formula & symmetry & functional & remark & result \\
\hline
Pt6AgIn & P4/mmm, #123 & MACE-MPA-0 (machine-learned potential) & - & unit cell volume 130.3 Å³; number of atoms in the cell 8; volume per atom 16.29 Å³ \\
MnTiP2 & P-3m1, #164 & SevenNet-0 (machine-learned potential) & - & unit cell volume (Z = 1) 58.83 Å³ \\
VZnCd2In3 & C2/m & GGA-PBEsol & - & unit cell volume (Z = 2) 287.5 Å³ \\
SrPd3Zn2 & P6/mmm, #191 & GGA-PBEsol & - & unit cell volume (6 atoms) 107.0 Å³ \\
MgHgTe2 & P3m1 & GGA-PBEsol & - & unit cell volume 135.8 Å³; number of atoms in the cell 4 \\
MnBeGe & P63/mmc & r2SCAN+rVV10 & - & unit cell volume (6 atoms) 76.14 Å³ \\
NbCuIn2 & P4/mmm & GGA-PBEsol & - & unit cell volume (Z = 1) 70.35 Å³ \\
AgNi2Sn & Fm-3m & SCAN & - & unit cell volume (16 atoms) 226.0 Å³ \\
MnPt2Co3 & C2/m, #12 & r2SCAN meta-GGA & doubtful & unit cell volume (Z = 2) 159.3 Å³ \\
Mn7Pd & Im-3m, #229 & HSEsol & - & unit cell volume (Z = 2) 260.9 Å³; volume per atom 16.30 Å³ \\
stannite-type Cu2ZnSnS4 & - & MACE-MPA-0 (machine-learned potential) & - & unit cell volume 326.6 Å³; number of atoms in the cell 16; volume per atom 20.41 Å³ \\
Ge2BiGaS5 & P3m1, #156 & rev-vdW-DF2 & doubtful: it relaxed to a cell whose proportions differ from the given one's by over 8% & unit cell volume (Z = 1) 194.0 Å³ \\
RbKCd2As2 & P-3m1, #164 & GGA-PBEsol & - & unit cell volume 182.2 Å³; number of formula units Z 1 \\
Rb4ZnSbCl3 & P4/nmm, #129 & HSE06 hybrid DFT & - & unit cell volume 640.8 Å³; number of formula units Z 2 \\
YRhAs & P-62m & GGA-PBE & - & unit cell volume 167.3 Å³; number of atoms in the cell 9 \\
Ba3LaAlGeO8 & P21, #4 & r2SCAN meta-GGA & - & unit cell volume (28 atoms) 448.3 Å³ \\
CdHg2ZnTeS3 & Amm2, #38 & Stillinger-Weber (force field) & - & unit cell volume (16 atoms) 412.4 Å³ \\
B2 MgY & Pm-3m, #221 & GGA-PBEsol & - & unit cell volume 53.07 Å³; number of atoms in the cell 2; volume per atom 26.54 Å³ \\
Ga3AlAs4 & Amm2, #38 & GGA-PBEsol & - & unit cell volume 363.3 Å³; number of formula units Z 2 \\
Sb2SnTe3Se2 & P1, #1 & r2SCAN+D3(BJ) & - & unit cell volume 287.3 Å³; number of formula units Z 1 \\
Se8S & C2, #5 & r2SCAN+rVV10 & - & unit cell volume 480.1 Å³; number of formula units Z 2; volume per atom 26.67 Å³ \\
RhCuAl2 & Fm-3m & PET-OMat-S (machine-learned potential) & - & unit cell volume 215.2 Å³; number of formula units Z 4 \\
Nb6Mo5Ti & Immm & MACE-MPA-0 (machine-learned potential) & - & unit cell volume (24 atoms) 406.5 Å³ \\
TaRu5Al4 & P4/mmm & HSE06 hybrid DFT & - & unit cell volume (10 atoms) 137.1 Å³; volume per atom 13.71 Å³ \\
NaLiTaNbO6 & R3 & GGA-PBE & - & unit cell volume (hexagonal axes) 349.2 Å³; number of atoms in the cell 30 \\
CuMg4V2O10 & P1, #1 & HSE06 hybrid DFT & - & unit cell volume (Z = 2) 370.9 Å³; volume per atom 10.91 Å³ \\
InGaSSe & Pmn21, #31 & GGA-PBEsol & doubtful: it relaxed to a cell whose proportions differ from the given one's by over 8% & unit cell volume 180.5 Å³; number of atoms in the cell 8 \\
SnPtGe & F-43m & PET-MAD-S 1.6 (machine-learned potential) & - & unit cell volume 245.5 Å³; number of atoms in the cell 12 \\
Na2MnSnS4 & I-4, #82 & PET-OMat-S+D3(BJ) (machine-learned potential) & doubtful: it relaxed to a cell whose proportions differ from the given one's by over 8% & unit cell volume (16 atoms) 381.5 Å³; volume per atom 23.84 Å³ \\
Ag3HfBr8 & C222, #21 & r2SCAN+rVV10 & - & unit cell volume (24 atoms) 680.6 Å³; volume per atom 28.36 Å³ \\
BaMnO2 & Pna21 & r2SCAN+U+rVV10 & - & unit cell volume 285.3 Å³; number of formula units Z 4 \\
CoC2N4H2 & Pnnm, #58 & r2SCAN+rVV10 & - & unit cell volume 179.6 Å³; number of formula units Z 2 \\